First-principles data

Crystal  Symmetry  Theory  Remark  Bulk over shear modulus  Longitudinal sound speed [km/s]  Transverse sound speed [km/s]  Mean sound speed [km/s]  Debye temperature [K]  Minimum lattice thermal conductivity [W/(m K)]
In4As3Te  I-42m, No. 121  r2SCAN+rVV10  metallic, and in good metals electrons carry most of the heat  5.01  3.29  1.31  1.48  140  0.33
Tl4S3 (thallium sulfide)  P2_1/c, No. 14  r2SCAN+rVV10  -  2.72  2.31  1.15  1.29  126  0.28